Within PET-MAD-S 1.6 (machine-learned potential), ZnTe (zinc telluride) (space group P63mc) is found to have a unit cell volume of 228.2 Å³ and a number of formula units Z of 4. Within r2SCAN+U, NaLaNiRuO6 (space group Pc) is found to have a cell volume V of 231.4 Å³ and a number of formula units Z of 2. HfOS (space group P213) was studied in r²SCAN, where its cell volume equals 182.9 Å³ and its number of formula units Z equals 4. Within PBEsol+D3(BJ), normal spinel Mg2TiO4 (space group Fd-3m) is found to have a cell volume of 576.2 Å³, a number of formula units Z of 8 and a volume per atom of 10.29 Å³. BaSr2Ag3O6 (barium strontium silver oxide) (space group C2/m) was studied in SOGGA, where its cell volume V equals 359.9 Å³ and its number of atoms in the cell equals 24. the Hf-Ir-Ga compound HfIrGa5 (space group P4/mmm) was studied in r²SCAN, where its unit cell volume (7 atoms) equals 118.0 Å³. Within PBEsol, GaInCdSiO6 (space group R3) is found to have a unit cell volume (hexagonal axes) of 321.9 Å³ and a number of atoms in the cell of 30. Within N12, SrCaAg2AsP (space group P-3m1) is found to have a unit cell volume (12 atoms) of 261.5 Å³. Within PBEsol, ScIn2N3 (scandium indium nitride) (space group P3m1) is found to have a cell volume V of 90.31 Å³, a number of atoms in the cell of 6 and a volume per atom of 15.05 Å³. Ga4PAsSb2 (space group P3m1) was studied in r²SCAN, where its volume of the unit cell equals 200.8 Å³ and its number of formula units Z equals 1. B3 TiN was studied in PET-OMat-S (machine-learned potential), where its unit cell volume equals 97.42 Å³, its number of formula units Z equals 4 and its volume per atom equals 12.18 Å³. Within PBEsol, NaCaScF6 (sodium calcium scandium fluoride) (space group P3) is found to have a unit cell volume (Z = 1) of 100.2 Å³. CuCaICl2 (space group P-3m1) was studied in r2SCAN+rVV10, where its cell volume (Z = 2) equals 271.1 Å³. NdOs2Si2 (neodymium osmium silicide) (space group I4/mmm) was studied in r²SCAN, where its conventional cell volume (10 atoms) equals 173.7 Å³. Within revTPSS, cubic double perovskite NbAlSr2O6 is found to have a volume of the unit cell of 482.3 Å³, a number of formula units Z of 4 and a volume per atom of 12.06 Å³. Within PET-MAD-S 1.6 (machine-learned potential), the Ru-Pt-Al compound RuPtAl2 (space group Cmcm) is found to have a cell volume V of 218.8 Å³ and a number of atoms in the cell of 16.